DFT results

Crystal; Space group; System; Method; Remark; Surface energy per unit area [J/m2]
CuGaSi2P4; I-4; (110) surface; r2SCAN meta-GGA; -; 1.32
BaSO4; Pnma; (001) surface, 7.1 Å film; SevenNet-0+D3(BJ) (machine-learned potential); -; 0.50
NiAs-type manganese antimonide(11-23) slab; -; -; r2SCAN meta-GGA; -; 0.83
CdZn2S3; Imm2; (132) surface; r2SCAN meta-GGA; -; 0.51
In2 Rh1(111) slab; Fm-3m; film 10.9 angstroms in thickness; optB88-vdW; doubtful: it includes the strain energy of another functional's geometry; 0.90
Sb4 Se3 Te3(20-1) slab; Cm; -; r2SCAN+D4; -; 0.31
TaGa2; Cmcm; (001) surface, ending in TaGa2 over TaGa2; r2SCAN meta-GGA; -; 1.90
Nb1 Os1 Ti1(031) slab; Cmcm; -; r2SCAN meta-GGA; -; 3.02
As1 Ca2 Lu2 Na1 S2 Se2(31-2) slab; C2/m; -; r2SCAN+rVV10; -; 0.64
Bi3 S6 Sb1(001) slab; P2₁/m; -; r2SCAN+rVV10; -; 0.32
Ru1 Sm3(010) slab; Pnma; Sm-terminated, with SmRu beneath; r2SCAN meta-GGA; -; 0.94
Ag6 In1 Li12(11-20) slab; R-3; -; r2SCAN meta-GGA; -; 0.72
LuAlO3; Pnma; (010) surface, ending in half a plane of LuO over O; r2SCAN meta-GGA; -; 2.51
Ru2 Ti3(101) slab; P4/mmm; film 9.0 angstroms in thickness; HSE06 hybrid DFT; doubtful: it includes the strain energy of another functional's geometry; 2.89
Co1 Mn2 V1(110) slab; Fm-3m; film 6.0 angstroms in thickness; DFT (PBEsol); doubtful; 2.88
Al4 Ba1 La4 Li10 O20 Si1(100) slab; Cm; -; r2SCAN meta-GGA; -; 1.26